Task: estimate the r²SCAN result for SrF (Fddd).
Answer: reflectance (λ = 450 nm) 29 %, reflectance (λ = 550 nm) 46 %, reflectance (λ = 633 nm) 56 % and reflectance (λ = 650 nm) 57 %

Task: estimate the r2SCAN+rVV10 shifted to the HSE06 gap result for CsLaTe2 (P6_3/mmc).
Answer: refractive index in the long-wavelength limit 2.40, high-frequency dielectric constant 5.76, n(589 nm) 2.66, long-wavelength refractive-index anisotropy 0.103, refractive-index anisotropy at 589 nm 0.173 and E_onset (direct absorption, α = 1/μm) 2.73 eV

Task: estimate the vdW-DF result for the (010) surface plane of Ru5Pt2 (Immm) (3.8 Å thick film) (remark: doubtful: it includes the strain energy of another functional's geometry).
Answer: surface formation energy 2.54 J m-2

Task: estimate the r²SCAN result for the 155Gd Mössbauer spectrum of GdPtSn (P-62m).
Answer: gadolinium isomer shift δ_IS (rel. to source in SmPd3 matrix) 0.41 mm/s, Gd Mössbauer quadrupole coupling constant e²qQ 2.80 mm/s, electric field gradient (EFG) V_zz at gadolinium nuclei 6.37 ×10²¹ V/m² and asymmetry parameter of the electric field gradient at Gd 0.37